tetragonal ZrAl₃ (101) on a hexagonal Ta₃AlC₂ (0001) substrate was studied in r2SCAN+rVV10, where its work of separation equals 4.03 J/m², its shortest distance across equals 2.57 Å and its contact potential equals -0.713 eV.
Within HSE06 with spin–orbit coupling, n-type carriers in dizinc titanate [Imma] is found to have a Seebeck coefficient at 600 K (doping 1e+18 per cm³) of -611 μV/K, a Seebeck coefficient at 600 K (doping 1e+19 per cm³) of -414 μV/K, a Seebeck coefficient at 600 K (doping 1e+20 per cm³) of -228 μV/K and a Seebeck coefficient at 600 K (doping 1e+21 per cm³) of -96 μV/K.
BaMgS₂(001) surface [Pmmn] (t_film = 9.4 Å) was studied in HISS, where its surface electron affinity equals 1.70 eV.
Within r2SCAN with HSE06 band edges, Co on Ru's site in NaYRuH6 [F-43m] (in the growth that favours it most) (remark: further charges may be stable) is found to have a formation energy with Fermi level in mid gap of 0.07 eV.
Within r2SCAN with HSE06 band edges, a Zr substitutional on Sc in Y₅ScN₆ [C2/m] (growth conditions giving the lowest defect formation energy) (remark: further charges may be stable; Its formation energy is below zero at every Fermi level, so either the crystal takes up this defect in bulk, or a competing phase that would limit it isn't listed) is found to have a formation energy with Fermi level in mid gap of -1.22 eV.
Within r2SCAN, Mo5C2 [C2/c] (remark: metallic, and in good metals electrons carry most of the heat) is found to have a bulk over shear modulus of 2.36, a longitudinal sound speed of 7.11 km/s, a transverse sound speed of 3.70 km/s, a mean sound speed of 4.14 km/s, a Debye temperature of 525 K and a minimum lattice thermal conductivity of 1.5 W/(m K).
Within r2SCAN, Ni₂PdPt [Cmmm] is found to have a nearest neighbours (Ni–Pd) of 2.62 Å and a nearest neighbours (Ni–Pt) of 2.62 Å.
Mg₅ZnIn₆ [Immm] was studied in r2SCAN, where its mean Bader charge (Mg) equals 1.44 e, its mean Bader charge (Zn) equals -0.41 e and its mean Bader charge (In) equals -1.14 e.
Within r2SCAN with HSE06 band edges, a H interstitial in lithium hexafluoroarsenate(V) [R-3] is found to have a unpaired electrons (charge +1) of 0.00, a unpaired electrons (charge 0) of 1 and a unpaired electrons (charge -1) of 0.00.
Within r2SCAN, ZrP [Fm-3m] is found to have a mean Bader basin volume (Zr) of 13.6 Å³ and a mean Bader basin volume (P) of 23.5 Å³.
Within PBEsol, Zr₅NbSi₄ [P4/m] is found to have a density of states within about 0.2 eV of the Fermi level of 0.631 states/eV per atom.
CaMg₂Pd₂Ge₂ [R-3m] was studied in r2SCAN, where its states at the Fermi level per eV per atom of its element (Ca 3d) equals 0.43, its states at the Fermi level per eV per atom of its element (Pd 4d) equals 0.69, its states at the Fermi level per eV per atom of its element (Ge 4s) equals 0.033 and its states at the Fermi level per eV per atom of its element (Ge 4p) equals 1.50.
Within HSE06 with spin–orbit coupling, SrPtGe3 [I4mm] is found to have a undoped Seebeck coefficient (a, 300 K) of -4 μV/K, a undoped Seebeck coefficient (a, 600 K) of -9 μV/K, a undoped Seebeck coefficient (a, 900 K) of -15 μV/K, a undoped Seebeck coefficient (c, 300 K) of 2 μV/K, a undoped Seebeck coefficient (c, 600 K) of 4 μV/K and a undoped Seebeck coefficient (c, 900 K) of 7 μV/K.
Within r2SCAN+rVV10 with HSE06 band edges, a film of cubic NiAl (110) on orthorhombic CaZrO₃ (001) (remark: this method failed a lab check: a barrier's change between two metals on one substrate) is found to have an electron barrier of 1.81 eV and a hole barrier of 3.82 eV.
Within r2SCAN+rVV10, chalcopyrite AgFeSe₂ (remark: in its own antiferromagnetic order) is found to have a magnetic moment of 0.00 μB/atom.
C20H20Br4O8 [P-1] was studied in r2SCAN+rVV10, where its distance to the next valence band equals 0.74 eV.
Within r2SCAN+rVV10, a neutral Cs vacancy (site 1 of 2) in Cs₂SeS₂ [Cmc2₁] (40-atom simulation cell, with respect to the elemental phases) is found to have a formation energy of 3.26 eV.
Within PBEsol, YCrFeCoC [Pmmm] is found to have a lattice constant a of 3.888 Å, a lattice constant b of 3.892 Å, a lattice constant c of 3.969 Å, a density of 7.402 g/cm³, a mean distance to the nearest neighbour of 2.114 Å and a shortest distance from C to its first shell of neighbours of 1.944 Å.
Within r2SCAN, dilithium peroxide [P4₂/mnm] is found to have an electron mass (in the ab plane) of 1.0 m_e and an electron mass (along c) of 2.1 m_e.
Within a learned potential, 81.7SiO₂–18.3Y₂O₃ glass (mol%) is found to have a density of 3.118 g/cm³, a number density of 69.883 atoms/nm³ and a mean coordination of the cations of 4.732.
Within PBEsol, Ca2AuGe2 [C2/m] is found to have a density of states within about 0.2 eV of the Fermi level of 0.310 states/eV per atom, a shear modulus (Hill average) of 40.97 GPa, a Young's modulus (Hill average) of 101.3 GPa, a Poisson's ratio (Hill average) of 0.236, a longitudinal speed of sound in a polycrystal of 4.314 km/s and a transverse speed of sound in a polycrystal of 2.535 km/s.
Ag₂SnTe₃ [Cmc2₁] (absolute temperature 300 K) was studied in r2SCAN+rVV10, where its lattice thermal conductivity equals 0.62 W/(m K), its isotopically pure lattice thermal conductivity equals 0.62 W/(m K), its lattice thermal conductivity in 100 nm grains equals 0.48 W/(m K), its lattice thermal diffusivity equals 0.50 mm²/s, its isochoric heat capacity equals 1.23 MJ/(m³ K) and its heat capacity weighted anharmonic linewidth percent of frequency equals 6.8.
rhombohedral NaN₃ (01-12) on an orthorhombic Ba₂ZnSb₂ (110) substrate was studied in r2SCAN+rVV10, where its work of separation equals 0.274 J/m², its shortest distance across equals 2.95 Å and its interface dipole equals -0.254 eV.
Within r2SCAN, HfRh₅Zn₄ [P4/mmm] is found to have a states at Fermi level with spin-orbit coupling of 0.37 per eV per atom and a cohesive energy with spin-orbit coupling of 4.41 eV/atom.
Within r2SCAN, GdPd₂Ag [P4/mmm] is found to have a largest atomic moment of 7.04 μB, a magnetisation of 0.00 T, a size of the spin polarisation at Fermi level of 0.00 % and a lead of parallel spins over the best other order of -11 meV per magnetic atom.
Ba₃Ti₂S₆ [I4/mmm] was studied in MACE-MPA-0 (machine-learned potential), where its formation energy equals -1.76 eV/atom.
Within r2SCAN, shandite-type Ni₃Sn₂S₂ [R-3m] is found to have a rms displacement at 298 K (Ni, c) of 0.095 Å, a rms displacement at 298 K (Ni, perpendicular to c) of 0.102 Å, a rms displacement at 298 K (Sn, c) of 0.101 Å, a rms displacement at 298 K (Sn, perpendicular to c) of 0.099 Å, a rms displacement at 298 K (S, c) of 0.071 Å and a rms displacement at 298 K (S, perpendicular to c) of 0.090 Å.
Al vacancy in LiAlGe [F-43m] (in the growth that favours it most) was studied in r2SCAN with HSE06 band edges (remark: further charges may be stable), where its formation energy with Fermi level in mid gap equals 2.22 eV.
Within HSE06+D3, a two-dimensional (2D) nanosheet of cadmium(II) iodide [R-3m] (3 monolayers) is found to have a calculated band gap of 3.38 eV. Experimentally, bulk CdI2 (phase not stated) has a band gap of 3.1 eV (bulk).
Within HSE06 with spin–orbit coupling, zincblende mercuric selenide [F-43m] is found to have a undoped Seebeck coefficient with scattering by density of states (300 K) of -67 μV/K, a undoped Seebeck coefficient with scattering by density of states (600 K) of -58 μV/K and a undoped Seebeck coefficient with scattering by density of states (900 K) of -52 μV/K.
Within r2SCAN+rVV10, C₁₄H₆K₂O₁₈Tb₂(01-1) surface [P-1] (terminated by H (out of HO) over half a layer of H, K, O, O (out of HO) and H, from the bulk band edges) (remark: 4f levels left out) is found to have a surface electron affinity of 2.55 eV.
Cs2RbTe3 [C2/m] was studied in HSEsol, where its density equals 4.29 g/cm³ and its energy above competing phases equals 43 meV/atom.